According to r2SCAN meta-GGA, Zr4Co2In4Sn (P2/m) has an elastic constant C11 of 181 GPa, an elastic constant C12 of 57.2 GPa, an elastic constant C13 of 61.8 GPa, an elastic constant C22 of 173 GPa, an elastic constant C23 of 70.3 GPa and an elastic constant C33 of 177 GPa.
According to r2SCAN meta-GGA, CaPtZnGa2 (Imm2) has an elastic constant C11 of 110 GPa, an elastic constant C12 of 49.1 GPa, an elastic constant C13 of 71.7 GPa, an elastic constant C22 of 109 GPa, an elastic constant C23 of 83.1 GPa and an elastic constant C33 of 127 GPa.
According to r2SCAN meta-GGA, TbAl3 (R-3m) has an elastic constant C11 of 127 GPa, an elastic constant C12 of 33.0 GPa, an elastic constant C13 of 56.0 GPa, an elastic constant C33 of 164 GPa, an elastic constant C44 of 75.4 GPa and an elastic constant C14 of -3.1 GPa.
At the r2SCAN meta-GGA level, Ca5Au4 (P21/c) shows an elastic constant C11 of 68.2 GPa, an elastic constant C12 of 40.4 GPa, an elastic constant C13 of 35.7 GPa, an elastic constant C22 of 71.7 GPa, an elastic constant C23 of 36.9 GPa and an elastic constant C33 of 54.5 GPa.
At the r²SCAN+U level, SrNbV2O8 (P-3m1) shows an elastic constant C11 of 141 GPa, an elastic constant C12 of 83.4 GPa, an elastic constant C13 of 39.1 GPa, an elastic constant C33 of 109 GPa, an elastic constant C44 of 28.3 GPa and an elastic constant C14 of 11.8 GPa.
According to r2SCAN meta-GGA, Ho5Mg24 (I-43m) has an elastic constant C11 of 84.5 GPa, an elastic constant C12 of 21.1 GPa and an elastic constant C44 of 19.9 GPa.
At the r2SCAN meta-GGA level, SrSeO4 (Cmce) shows an elastic constant C11 of 126 GPa, an elastic constant C12 of 11.9 GPa, an elastic constant C13 of 35.0 GPa, an elastic constant C22 of 113 GPa, an elastic constant C23 of 30.1 GPa and an elastic constant C33 of 147 GPa.
According to r2SCAN meta-GGA, Nb2Co3Zn (P63/mmc) has an elastic constant C11 of 316 GPa, an elastic constant C12 of 143 GPa, an elastic constant C13 of 110 GPa, an elastic constant C33 of 290 GPa and an elastic constant C44 of 43.3 GPa.
According to r²SCAN+rVV10, LaZrSb2 (R-3m) has an elastic constant C11 of 126 GPa, an elastic constant C12 of 39.9 GPa, an elastic constant C13 of 61.8 GPa, an elastic constant C33 of 112 GPa, an elastic constant C44 of 64.7 GPa and an elastic constant C14 of 30.0 GPa.
At the r2SCAN meta-GGA level, La4AgAu3 (Pmm2) shows an elastic constant C11 of 82.1 GPa, an elastic constant C12 of 52.9 GPa, an elastic constant C13 of 50.1 GPa, an elastic constant C22 of 94.1 GPa, an elastic constant C23 of 57.1 GPa and an elastic constant C33 of 94.6 GPa.
At the r2SCAN meta-GGA level, Cu3(P2O7)2 (P21/c) shows an elastic constant C44 of 38.0 GPa, an elastic constant C55 of 47.2 GPa, an elastic constant C66 of 31.0 GPa, an elastic constant C15 of 9.2 GPa, an elastic constant C25 of 1.5 GPa and an elastic constant C35 of 16.6 GPa.
According to r2SCAN meta-GGA, Y2Pd4Al5 (Fmmm) has an elastic constant C44 of 49.1 GPa, an elastic constant C55 of 73.2 GPa and an elastic constant C66 of 64.2 GPa.
At the r2SCAN meta-GGA level, Mg3Ag5 (Cmmm) shows an elastic constant C44 of 22.0 GPa, an elastic constant C55 of 52.4 GPa and an elastic constant C66 of 58.0 GPa.
At the r²SCAN+rVV10 level, TeSe2 (P1) shows an elastic constant C44 of 7.7 GPa, an elastic constant C55 of 4.0 GPa, an elastic constant C66 of 15.5 GPa, an elastic constant C14 of -0.8 GPa, an elastic constant C15 of -0.1 GPa and an elastic constant C16 of 0.3 GPa.
According to r²SCAN+rVV10, SbSe2 (P-3m1) has an elastic constant C11 of 84.7 GPa, an elastic constant C12 of 40.9 GPa, an elastic constant C13 of 14.8 GPa, an elastic constant C33 of 31.0 GPa, an elastic constant C44 of 7.1 GPa and an elastic constant C14 of -5.5 GPa.
At the r2SCAN meta-GGA level, Sc3Fe2Ge4 (P-1) shows an elastic constant C44 of 53.5 GPa, an elastic constant C55 of 60.9 GPa, an elastic constant C66 of 84.9 GPa, an elastic constant C14 of 7.0 GPa, an elastic constant C15 of 0.8 GPa and an elastic constant C16 of -6.2 GPa.